Calculated properties

Compound & Space group & Functional & Result \\
\hline
Al4 Ge1 O8 & C2/m, No. 12 & r2SCAN & cell volume V (Z = 2) 256.9 Å³ \\
K2 N3 & Fdd2, No. 43 & r2SCAN+rVV10 & cell volume V (Z = 8) 1333 Å³ \\
Al4B3P7 & Imm2 & PET-MAD-S 1.6 (machine-learned potential) & cell volume V (Z = 2) 458.7 Å³; volume per atom 16.38 Å³ \\
S2 Se2 Si1 Sn1 & P-1, No. 2 & HSE06+D3 & cell volume V 137.2 Å³; number of formula units Z 1 \\
Nb1 Pt2 & Cmcm, No. 63 & PBEsol & cell volume V (Z = 4) 188.1 Å³ \\
La1 Mn1 N1 Si1 & P4/nmm, No. 129 & LDA & cell volume V (Z = 2) 118.7 Å³ \\
Hf2Si2SeS & P4mm & MACE-MPA-0 (machine-learned potential) & cell volume V (6 atoms) 104.0 Å³ \\
Co7 Rh1 & Fm-3m, No. 225 & BEEF-vdW & cell volume V 370.3 Å³; number of atoms in the cell 32; volume per atom 11.57 Å³ \\